DFT (r2SCAN) predicts that W2MoS9 (Cmmm) has a unit-cell volume (Z = 2) of 663.5 Å³.

DFT (PBE) predicts that InSr2SbN4 (C2/m) has a unit-cell volume (16 atoms) of 237.6 Å³.

DFT (r2SCAN) predicts that Sc2Zr2Rh3 (R-3m) has a unit-cell volume (hexagonal axes) of 403.0 Å³, a number of formula units Z of 3 and a volume per atom of 19.19 Å³.

hybrid DFT (HSE06) gives Cd2Si2SbAs3 (C2) a unit-cell volume of 407.2 Å³ and a number of formula units Z of 2.